According to PBEsol, Reuss's bound at 300 K, LuScO3 [Pnma] has a Reuss bulk modulus at 300 K by PBEsol of 166.9 GPa.
According to hybrid DFT (HSE06), rhombohedral Cr2Li2Si2O11 [R3] has a theoretical band gap of 4.05 eV.
At the DFT-PBE level, cubic VHfF6 [Fm-3m] shows a shear modulus of 33 GPa and a Young's modulus of 87 GPa.
According to DFT (r2SCAN), orthorhombic Pt3Ca2 [Immm] has a formation energy of -1.01 eV/atom.